When tetragonal FeCo5Al4 [P4/mmm, no. 123] (at 5 GPa) is calculated with GGA-PBEsol, the volume change is -2.389 %.
When RbKMgH4 [I4mm] (at 20 GPa) is calculated with r²SCAN, the volume change is -32.68 %.
We ran r²SCAN on rhombohedral ZnSiN2 [R3m, no. 160] (at 5 GPa) and found that its volume change is -2.490 %.
We ran HSE06+D3 on trigonal In4Ga2Se5S [P3m1, no. 156] (at 4 GPa) and found that its volume change is -11.04 %.